Calculated properties

Crystal; Symmetry; Functional; Result
Na3Si17; Fd-3m; MS2; volume of the unit cell (160 atoms) 3157 Å³
Li2BiSbO6; #83; PBE; volume of the unit cell (Z = 1) 124.5 Å³
Co3Fe; Pm-3m; TPSS; volume of the unit cell (Z = 1) 43.29 Å³
NaBeF3; #146; r2SCAN+rVV10; "volume of the unit cell (hexagonal axes) 544.9 Å³; number of atoms in the cell 45; volume per atom 12.11 Å³"